DFT results

According to r2SCAN+U, Mg2CoTa2O8 (C2/c) has an effective density of valence states at 300 K of 1.8e+20 per cm³, a distance to the next valence band of its spin of 0.11 eV and a distance to the valence top of the other spin of 0.34 eV.
At the r2SCAN+U level, AcCo2O6Pa (#148) shows an effective density of valence states at 300 K of 1.3e+20 per cm³, a distance to the next valence band of its spin of 0.00 eV and a distance to the valence top of the other spin of 0.17 eV.
At the r2SCAN+U level, cubic spinel CdCr2O4 shows an effective density of valence states at 300 K of 1e+21 per cm³, a distance to the next valence band of its spin of 0.00 eV and a distance to the valence top of the other spin of 1.23 eV.